| crystal | symmetry | case | method | result | measured |
|---|---|---|---|---|---|
| akimotoite (magnesium metasilicate) | R3̄ | [11̄00] axis strained uniaxially by -4.5% | DD-RSH-CAM | computed band-gap energy 10.43 eV | unstrained MgSiO3 (enstatite, Pbca): band gap = 8.8 eV (300 K, normal-incidence specular reflectance) |
| Sr2HoReO6 | Fm-3m | - | r²SCAN | shortest Re–O distance 1.95 angstrom; shortest Ho–O distance 2.18 angstrom; shortest Sr–O distance 2.92 angstrom | - |